Simulation summary

| Compound | Space group | Theory | Cell volume [Å³] | Number of formula units Z | Volume per atom [Å³] |
|---|---|---|---|---|---|
| SrSi₆ | P4/mmm, No. 123 | r2SCAN | 136.5 | 1 | 19.50 |